Cs2UO2(NO3)4 (P2_1/c) by a fit to the RPA's screening (on r2SCAN's bands) → inverse range of the screening 1.35 Å⁻¹